crystal, case, functional, remark, three-dimensional diffusion barrier [eV]
zinc-blende GaAs, "vacancy-mediated zirconium diffusion on the gallium sublattice, 2- charge state", r²SCAN, this method missed its lab check, 2.05